According to r²SCAN+rVV10 with HSE06 band edges, the S_Se defect in In2Se2S [C2/m, monoclinic] (Wyckoff position 4i (0.1, 0, 0.81), at the chemical potential limit that most favours the defect) (remark: The perfect crystal gains by a distortion that a defect or a carrier set off in another calculation, so it is probably unstable at 0 K, and these numbers are for the undistorted form) has a defect formation energy E^f for a mid-gap Fermi level of 0.07 eV. According to r²SCAN with HSE06 band edges, the Cd_Ag defect in AgSO3F [P2_1, monoclinic] (at (0.21, 0.53, 0.22) on Wyckoff site 2a, growth optimized to form this defect) has a defect formation energy E^f for a mid-gap Fermi level of 1.43 eV. According to r²SCAN with HSE06 band edges, the In_Cd defect in stannite-type Cu2CdSnSe4 (at the chemical potential limit most favorable to the defect) (remark: further charges may be stable) has a defect formation energy E^f for a mid-gap Fermi level of 0.03 eV. According to r²SCAN+rVV10 with HSE06 band edges, the V_Se defect in Bi3SbSe6 [P2_1/m, monoclinic] (at (0.03, 0.25, 0.89), Wyckoff 2e, for the growth condition that minimizes the defect's E_f) (remark: further charges may be stable) has a defect formation energy E^f for a mid-gap Fermi level of 0.68 eV.